We ran MACE-MPA-0 (machine-learned potential) on hexagonal nickel antimonide (Ni3Sb) (#194) and found that its unit cell volume (Z = 2) is 103.5 Å³.
When matlockite-type SrFBr is calculated with DFT (PBEsol), the cell volume is 127.6 Å³ and the number of formula units Z is 2.
When monoclinic NaMgZnBeScSe5 (#6) is calculated with r2SCAN meta-GGA, the cell volume is 432.4 Å³ and the number of atoms in the cell is 20.
When triclinic rhodium diantimonide (#2) is calculated with r²SCAN+D4, the cell volume V (Z = 4) is 276.4 Å³.
When monoclinic thallium silver zirconium bromide (TlAg2ZrBr8) (#10) is calculated with r²SCAN+rVV10, the unit cell volume (Z = 1) is 361.4 Å³ and the volume per atom is 30.12 Å³.
When monoclinic Ge2BiSbTe5 (#8) is calculated with MACE-MPA-0 (machine-learned potential), the unit cell volume (18 atoms) is 594.1 Å³.
We ran r2SCAN meta-GGA on tetragonal yttrium palladium arsenide (YPdAs2) (#129) and found that its unit cell volume is 157.0 Å³ and its number of formula units Z is 2.
When tetragonal titanium tin silicide (Ti5Sn2Si) (#140) is calculated with r2SCAN meta-GGA, the cell volume V is 558.4 Å³ and the number of formula units Z is 4.
When Cs2LiScCl6 (R-3m) is calculated with DFT (PBE), the volume of the conventional unit cell (hexagonal axes) is 1750 Å³ and the number of formula units Z is 6.
We ran rev-vdW-DF2 on Ti2Se5S (Pm) and found that its unit cell volume is 165.4 Å³ and its number of atoms in the cell is 8.
We ran DFT (PBEsol) on NaO8 (F222) and found that its unit cell volume (Z = 4) is 452.7 Å³.
We ran DFT (PBEsol) on orthorhombic silver tin silicide (Ag2SnSi) (#31) and found that its cell volume V is 154.1 Å³ and its number of formula units Z is 2.
When monoclinic BaInAsTe (#14) is calculated with r²SCAN+rVV10, the unit-cell volume is 535.5 Å³ and the number of formula units Z is 4.
We ran r2SCAN meta-GGA on monoclinic strontium yttrium phosphide (Sr3Y2P4) (#12) and found that its cell volume V (36 atoms) is 1005 Å³.
We ran r2SCAN meta-GGA on tetragonal Ba-Ag compound Ba2Ag (#139) and found that its unit-cell volume is 262.4 Å³, its number of atoms in the cell is 6 and its volume per atom is 43.74 Å³.
When orthorhombic lanthanum monosilicide (#63) is calculated with r2SCAN meta-GGA, the unit-cell volume (16 atoms) is 412.8 Å³.
We ran r2SCAN meta-GGA on trigonal tungsten molybdenum nitride (W2MoN5) (#143) and found that its cell volume V (80 atoms) is 1052 Å³.
When tetragonal lanthanum iron silicide (LaFe2Si2) (#139) is calculated with DFT-LDA, the cell volume V (10 atoms) is 155.1 Å³.
We ran r2SCAN meta-GGA on orthorhombic Gd-Mg-Cu compound GdMg2Cu (#63) and found that its unit-cell volume is 348.5 Å³ and its number of formula units Z is 4.
When tetragonal potassium lanthanum chloride (KLaCl4) (#123) is calculated with HSE06 hybrid DFT, the unit-cell volume is 176.8 Å³, the number of formula units Z is 1 and the volume per atom is 29.46 Å³.
When tetragonal KAu2PO4 (#121) is calculated with r2SCAN meta-GGA, the cell volume V (Z = 2) is 232.1 Å³ and the volume per atom is 14.51 Å³.
We ran DFT-LDA on In3GaAlAs5 (Cm) and found that its unit-cell volume is 506.6 Å³ and its number of atoms in the cell is 20.
When triclinic SrAlO2F (#1) is calculated with r2SCAN meta-GGA, the unit cell volume (Z = 16) is 1155 Å³.
We ran DFT (PBEsol) on cubic InSbTe2 (#227) and found that its conventional cell volume (Z = 16) is 1970 Å³.